Computed values

Al₅Zn (No. 2) | MACE-MPA-0 (machine-learned potential) (remark: doubtful) | unit cell volume 98.00 Å³ | number of formula units Z 1